DFT-r2SCAN predicts that In3NiMgLa (Pmma) has a 11 component of the elastic stiffness tensor in Voigt notation of 106 GPa, a 12 component of the elastic stiffness tensor in Voigt notation of 57.7 GPa, a 13 component of the elastic stiffness tensor in Voigt notation of 41.3 GPa, a 22 component of the elastic stiffness tensor in Voigt notation of 118 GPa, a 23 component of the elastic stiffness tensor in Voigt notation of 41.7 GPa and a 33 component of the elastic stiffness tensor in Voigt notation of 118 GPa.
r2SCAN+rVV10 gives Y5SiSe5 (C2/m) a 44 component of the elastic stiffness tensor in Voigt notation of 30.5 GPa, a 55 component of the elastic stiffness tensor in Voigt notation of 54.1 GPa, a 66 component of the elastic stiffness tensor in Voigt notation of 32.8 GPa, a 15 component of the elastic stiffness tensor in Voigt notation of -16.0 GPa, a 25 component of the elastic stiffness tensor in Voigt notation of 1.3 GPa and a 35 component of the elastic stiffness tensor in Voigt notation of 16.8 GPa.
r2SCAN+U gives monazite-type cerium arsenate a 11 component of the elastic stiffness tensor in Voigt notation of 205 GPa, a 12 component of the elastic stiffness tensor in Voigt notation of 56.2 GPa, a 13 component of the elastic stiffness tensor in Voigt notation of 69.8 GPa, a 22 component of the elastic stiffness tensor in Voigt notation of 191 GPa, a 23 component of the elastic stiffness tensor in Voigt notation of 74.8 GPa and a 33 component of the elastic stiffness tensor in Voigt notation of 174 GPa.
r2SCAN+U gives SrCaMnP2O8 (P-1) a 45 component of the elastic stiffness tensor in Voigt notation of -2.1 GPa, a 46 component of the elastic stiffness tensor in Voigt notation of -0.4 GPa and a 56 component of the elastic stiffness tensor in Voigt notation of 2.2 GPa.
DFT-r2SCAN gives NaInSe2 (R-3m) a 11 component of the elastic stiffness tensor in Voigt notation of 92.6 GPa, a 12 component of the elastic stiffness tensor in Voigt notation of 31.9 GPa, a 13 component of the elastic stiffness tensor in Voigt notation of 21.6 GPa, a 33 component of the elastic stiffness tensor in Voigt notation of 64.9 GPa, a 44 component of the elastic stiffness tensor in Voigt notation of 24.1 GPa and a 14 component of the elastic stiffness tensor in Voigt notation of 3.1 GPa.
DFT-r2SCAN gives silver indium sulfide (R-3m) a 11 component of the elastic stiffness tensor in Voigt notation of 129 GPa, a 12 component of the elastic stiffness tensor in Voigt notation of 56.2 GPa, a 13 component of the elastic stiffness tensor in Voigt notation of 53.7 GPa, a 33 component of the elastic stiffness tensor in Voigt notation of 106 GPa, a 44 component of the elastic stiffness tensor in Voigt notation of 10.0 GPa and a 14 component of the elastic stiffness tensor in Voigt notation of 2.9 GPa.
DFT-r2SCAN predicts that Hf2Rh3Ir3 (Pmmm) has a 44 component of the elastic stiffness tensor in Voigt notation of 189 GPa, a 55 component of the elastic stiffness tensor in Voigt notation of 189 GPa and a 66 component of the elastic stiffness tensor in Voigt notation of 195 GPa.
DFT-r2SCAN predicts that AlZr4C2P (P-6m2) has a 11 component of the elastic stiffness tensor in Voigt notation of 280 GPa, a 12 component of the elastic stiffness tensor in Voigt notation of 77.4 GPa, a 13 component of the elastic stiffness tensor in Voigt notation of 87.5 GPa, a 33 component of the elastic stiffness tensor in Voigt notation of 263 GPa and a 44 component of the elastic stiffness tensor in Voigt notation of 112 GPa.